Calculated properties

Boltzmann equation in r2SCAN+U gives CrNaO2 (space group P6_3/mmc) a relative contribution of phonon coherences to the lattice thermal conductivity at 300 K (BTE, r2SCAN+U) of 0.69 % and a mean phonon Γ/ω at 300 K (r2SCAN+U BTE) of 0.98 %. r2SCAN+U gives CrF5Rb (space group Pmc2_1) an E_above_hull of 0.0 meV atom⁻¹ and a D_calc of 3.59 g/cc. hybrid DFT (HSE06) predicts that Ag2CuF7Fe (20-1) (space group C2/c) (outermost layer a half-occupied layer of F, subsurface F and F, from the bulk band edges) has a surface ionization energy of 7.46 eV. DFT (r2SCAN) gives amorphous Co61B20P19 (remark: a learned potential made the glass) a material density of 7.46 g/cc. vdW-DF2 gives BS3Y (space group C2/m) (+0.75% biaxial strain in the (001) plane) an E_strain of 0.873 meV atom⁻¹ and an average in-plane stress (σ_xx + σ_yy)/2 (tensile > 0) of 0.939 GPa. r2SCAN+rVV10 with HSE06 band edges predicts that O_{Sb} in Ba3N2Sb2Sr3 (space group P6_3/mmc) (site 2a at 0 0 0) (remark: further charges may be stable) has a photoluminescence linewidth at 300 K for recombination of a valence-band hole with the defect in charge state 0 of 0.34 eV. r2SCAN50 gives neutral Va_{Te} (site 1 of 2) in Pb8S3SeTe4 (space group R-3m) (32-atom cell) a calculated width of the largest electronic gap close to E_F of 1.641 eV and a calculated E_LUMO − E_HOMO of 1.641 eV. r2SCAN+rVV10 gives the Ga4GeO8(001)/Cu2ZnGeTe4(100) interface a work of separation of 0.22 J/m2, a shortest film–substrate distance of 2.93 Å and an interface dipole of 0.29 eV. DFT (r2SCAN) predicts that a single Al ↔ B site swap in Ag2AlBS4 (space group I-4) (charge: 0) has a ΔE for site exchange of a nearby atom pair of 0.41 eV. DFT (r2SCAN) gives O9P2Ti2 (space group P-1) (at 600 K) an isochoric volumetric heat capacity of 2.34 MJ/(m³ K). r2SCAN+rVV10 predicts that C6H8MnO4 (space group C2/c) has a separation of the two highest valence bands in the VBM spin channel of 0.06 eV. DD-RSH-CAM gives H vacancy in C2H9BKN (space group P21/c) (site 4e at 0.1 0.54 0.23) (remark: further charges may be stable) a transition level ε(+/0) measured from the VBM of 4.24 eV, a transition level ε(+/0) measured down from the CBM of 3.27 eV, a transition level ε(0/−) measured from the VBM of 6.29 eV and a transition level ε(0/−) measured down from the CBM of 1.22 eV. r2SCAN shifted to the HSE06 gap gives InK3O6Sc2 (space group C2/m) a refractive index n (λ → ∞) of 1.86, a high-frequency dielectric constant ε_∞ of 3.47, a refractive index n (λ = 589 nm) of 1.90, a birefringence in the long-wavelength limit of 0.084, a birefringence at a wavelength of 589 nm of 0.093 and an Abbe no. of 37. DFT (r2SCAN) predicts that α-H2Mg (space group P4_2/mnm) has a cohesion energy of 2.39 eV per atom. When it is measured, the cohesive energy is 658.3 kJ/mol (enthalpy of atomisation at 298 K). r2SCAN+rVV10 shifted to the HSE06 gap predicts that Br6KNaTh (space group P-31c) has an optical absorption edge at 1 μm⁻¹ (direct transitions only) of 5.77 eV, a calculated onset energy in excess of the band gap E_g of 0.09 eV, an optical absorption edge at 10 μm⁻¹ (direct transitions only) of 5.82 eV, a direct absorption coefficient at 589 nm of 0.00 per μm and a limiting efficiency of a 0.5-micrometre-thick solar cell based on the direct absorption spectrum of 0.0 %. DFT (r2SCAN) predicts that CoInSn4 (space group C2/c) has a magnitude of the Co spin magnetic moment with spin-orbit coupling of 0.90 μB and a net μ_spin (SOC) of 0.78 μB per formula unit.